Task: estimate the DFT (PBEsol) result for the (100) facet of tetragonal YCo₂Si₂ [I4/mmm, tetragonal] (5.7 Å film) (remark: doubtful).
Answer: density of states within about 0.2 eV of the Fermi level 0.836 states/eV per atom

Q: What does r2SCAN meta-GGA give for Co3Se8 [R-3]?
A: The density is 6.73 g/cm³, the energy above competing phases is 11 meV/atom, the cohesive energy is 3.39 eV/atom and the states at Fermi level is 0.14 per eV per atom.